First-principles data

DFT (r2SCAN) gives the rubidium cadmium phosphide RbCdP₇ (space group P321) a cell volume (Z = 2) of 516.8 Å³. DFT (r2SCAN) gives KAuS (space group Cmcm) a volume of the unit cell of 331.0 Å³, a number of atoms in the cell of 12 and a volume per atom of 27.58 Å³. DFT-PBEsol predicts that Ta3InB (space group Pm-3m) has a conventional cell volume (5 atoms) of 82.71 Å³. DFT (r2SCAN) predicts that the gallium carbide Ga₈C (space group P2₁/c) has a cell volume of 1355 Å³ and a number of formula units Z of 8. HSEsol predicts that SrZrP2 (space group R-3m) has a volume of the unit cell (hexagonal axes, 12 atoms) of 267.8 Å³. r2SCAN+D3(BJ) gives BaZn₂AlSn intermetallic (space group Fmm2) a unit-cell volume of 472.3 Å³ and a number of formula units Z of 4. DFT (LDA) predicts that the indium gallium phosphide In₂GaP₃ (space group Imm2) has a cell volume V of 276.7 Å³ and a number of atoms in the cell of 12. DFT-PBEsol predicts that NaBiSeTe (space group R3m) has a conventional cell volume (hexagonal axes) of 353.6 Å³ and a number of formula units Z of 3. DFT (r2SCAN) predicts that Zn₇Al intermetallic (space group I4/mmm) has a volume of the conventional unit cell (16 atoms) of 233.4 Å³. DFT (r2SCAN) gives Pd₂CdZn₆ intermetallic (space group P6̄2m) a unit cell volume of 135.6 Å³, a number of formula units Z of 1 and a volume per atom of 15.06 Å³. DFT (r2SCAN) gives cubic Laves phase CaPt₂ a volume of the unit cell (Z = 8) of 448.2 Å³. vdW-DF2 predicts that the lead tantalum oxide PbTa₂O₆ (space group C2/m) has a cell volume V of 287.2 Å³ and a number of atoms in the cell of 18. GFN1-xTB (tight binding) predicts that the titanium vanadium carbide Ti₂V₂C₃ (space group R3m) has a unit cell volume (hexagonal axes, 21 atoms) of 209.9 Å³. r2SCAN+D3(BJ) gives Bi2Te3-type In₂Te₃ a volume of the unit cell (hexagonal axes) of 462.7 Å³ and a number of formula units Z of 3. DFT-PBEsol predicts that the barium zinc sulfide BaZnS₂ (space group P4₂/m) has a conventional cell volume (Z = 2) of 244.6 Å³. DFT-PBEsol gives ordered Al₀.₇₅Ga₀.₂₅O (space group C2) a conventional cell volume (16 atoms) of 205.1 Å³. PET-OMat-S (machine-learned potential) gives BaTe (space group P63/mmc) a cell volume (Z = 2) of 177.1 Å³. DFT-PBEsol gives Sn5SSe3Te (space group R3m) a volume of the unit cell (hexagonal axes) of 798.6 Å³ and a number of formula units Z of 3. DFT (r2SCAN) predicts that the calcium magnesium titanium oxide CaMgTi₂O₆ (space group R3̄) has a conventional cell volume (hexagonal axes, Z = 6) of 669.0 Å³. DFT-PBEsol gives Sc₄InBN₆ (space group P3m1) a cell volume V (12 atoms) of 157.9 Å³. PET-OMat-S (machine-learned potential) predicts that Co₂Ni₂Ag intermetallic (space group R3̄m) has a unit cell volume (hexagonal axes, 15 atoms) of 184.8 Å³. PET-OMat-S (machine-learned potential) predicts that BaTe3 (space group P-421m) has a volume of the unit cell of 286.0 Å³ and a number of formula units Z of 2. DFT (r2SCAN) predicts that YNi₉In₂ intermetallic (space group P4/mbm) has a cell volume V of 321.4 Å³ and a number of atoms in the cell of 24. MS-B86bl predicts that TiAg2Sb (space group P4/mmm) has a cell volume of 73.38 Å³ and a number of formula units Z of 1.